Simulation summary

NiGe on InGaP2(001)
functional: r2SCAN
interface energy: 0.97 J/m²

Zr/Ga2AsP (110) Schottky contact
functional: r²SCAN with HSE06 band edges
remark: this method failed a lab check: a barrier's change between two contacts on one III–V crystal; this method failed a lab check: a barrier's change between two nitrides or other such compounds on Si or Ge
electron barrier: 0.99 eV
hole barrier: 0.82 eV